Simulation summary

[r2SCAN meta-GGA] EuFe₂As₂ in #139: ε2 at 0.5 eV excluding the intraband (Drude) term = 23, ε2 at 0.75 eV excluding the intraband (Drude) term = 19, ε2 at 1 eV excluding the intraband (Drude) term = 13, ε2 at 1.25 eV excluding the intraband (Drude) term = 16, ε2 at 1.5 eV excluding the intraband (Drude) term = 24, ε2 at 2 eV excluding the intraband (Drude) term = 19
[DFT (PBEsol)] Y₄AgHg₃ in #139: formation energy per atom = -0.55 eV per atom
[vdW-DF-cx] Ge₂AsS₂ in #12: mean atomic volume = 21.8 Å³/atom
[DFT (PBEsol)] BaCu₂Ga (101̄4) in #166: workfunction = 2.83 eV
[r²SCAN+U] Mn₆O₁₁F in #38: magnetic moment = 0.00 Bohr magnetons per atom
[r²SCAN+U] Y2Mn2O5 in C2/m: formation energy per atom = -3.00 eV per atom
[HSE06 hybrid DFT] Ta₃V₈Au in #156, neutral missing Ta atom (Va_Ta) (next to 1 Au, 3 Ta and 12 V), 36-atom host supercell: mean density of states in a window of roughly ±0.4 eV centred on EF = 0.702 states/eV per atom
[r²SCAN+rVV10] Co₂Ta₄Se₁₃ in #12: DOS at the Fermi level = 0.084 per eV per atom